{"compound": "monoclinic Cs2SrCd2S4", "space_group": "C2/m", "method": "r²SCAN+rVV10", "Cs 5p orbital occupancy per atom": 6.0, "Cs 5p-band center vs. VBM (occupied states) [eV]": -7.89, "Cd 4d orbital occupancy per atom": 10, "Cd 4d-band center vs. VBM (occupied states) [eV]": -7.79, "S 3p orbital occupancy per atom": 5.3, "S 3p-band center vs. VBM (occupied states) [eV]": -1.42}
{"compound": "cubic IrRuCuAl", "space_group": "F-43m", "method": "DFT-PBEsol", "K0 [GPa]": 243}
{"compound": "Ag12Ga3Au", "space_group": "Fmm2", "method": "DFT-PBEsol", "V/N [Å³ per atom]": 16.5}
{"compound": "amorphous Ti0.8Ga0.2O1.9/GaAs interface", "method": "dielectric-dependent PBE0", "remark": "a learned potential made the glass; this method failed its lab check", "calculated insulator band gap [eV]": 4.833}
{"compound": "Cd2GeSiAs4", "space_group": "I-4", "system": "C on As's site, in the growth that favours it most", "method": "r²SCAN+rVV10 with HSE06 band edges", "formation energy E_f of the defect with charge 0 for a Fermi level at the top of the valence band [eV]": 2.95, "formation energy E_f of the defect with charge -1 for a Fermi level at the top of the valence band [eV]": 2.97}
{"compound": "monoclinic CdNiP2O7", "space_group": "C2", "method": "r²SCAN+U", "site magnetic moment (max.) [μ_B]": 1.76, "magnetisation μ0M [T]": 0.00, "energy of the lowest non-ferromagnetic order relative to the ferromagnetic state [meV per magnetic atom]": -3}
{"compound": "cubic ordered Ba0.5Sr0.5HfO3", "space_group": "Fm-3m", "method": "DFT-r2SCAN", "K0 [GPa]": 173}
{"compound": "tetragonal Ag4HfSe4", "space_group": "I-42m", "method": "r²SCAN+rVV10", "calculated minimum direct band gap [eV]": 1.64, "calculated Eg (with SOC) [eV]": 1.20}
{"compound": "Ga-1212 (Sr2PrCu2GaO7)", "method": "r²SCAN+U", "Pr 5d orbital occupancy per atom": 1.3, "Pr 5d-band center vs. VBM (occupied states) [eV]": -3.09, "Cu 3d orbital occupancy per atom": 9.2, "Cu 3d-band center vs. VBM (occupied states) [eV]": -3.69, "Ga 4s orbital occupancy per atom": 0.5, "Ga 4s-band center vs. VBM (occupied states) [eV]": -5.53}
{"compound": "orthorhombic CdBe2Se3", "space_group": "Fdd2", "system": "at a temperature of 600 K", "method": "DFT-r2SCAN", "100 × F_cubic/F_harmonic at classical thermal displacements": 25, "percent 4-phonon contribution to τ⁻¹ of heat-carrying phonons": 15, "percentage of lattice thermal conductivity from wave-like tunnelling": 10}
{"compound": "cubic Bi2Pd2O7", "space_group": "Fd-3m", "method": "DFT-r2SCAN", "EFG tensor eigenvalue Vzz for Bi [×10²¹ V/m²]": -19.0, "η of the EFG at Bi": 0.00, "magnitude of the Bi quadrupole coupling constant [MHz]": 193, "highest ν_NQR(Bi) [MHz]": 32.2}
{"compound": "SrSnF6", "space_group": "Fm-3m", "system": "(001) surface, 13.1 Å film", "method": "DFT-HSE06", "E_surf [J m⁻²]": 0.29}
{"compound": "monoclinic ScPSe4", "space_group": "C2/m", "method": "r²SCAN+rVV10", "P–Se nearest-neighbor distance [Å]": 2.18, "Sc–Se nearest-neighbor distance [Å]": 2.65}
{"compound": "monoclinic BaMgS2", "space_group": "P2_1/c", "method": "r²SCAN+rVV10", "CBM effective mass [m0]": 0.98}
{"compound": "monoclinic La6P3SeS2(0 0 1) surface", "space_group": "C2/m", "system": "terminated by P over La and Se", "method": "r²SCAN+rVV10", "work function Φ [eV]": 4.12}
{"compound": "monoclinic Cs3La2DyTe6", "space_group": "C2/m", "method": "r²SCAN+rVV10", "electron effective mass for density of states calculations [m0]": 1.3, "effective density of states for electrons at T = 300 K [per cm³]": 3.7e+19, "energy separation to the next conduction band [eV]": 0.24, "mh [m0]": 0.74, "valence-band density-of-states effective mass [m0]": 1.3, "effective density of states in the valence band at 300 K [per cm³]": 3.9e+19}